Simulation summary

When Cd3Te2S in P3m1 is calculated with strained cells' stresses (r2SCAN+rVV10), the longitudinal modulus, as AMSET was given it is 66 GPa.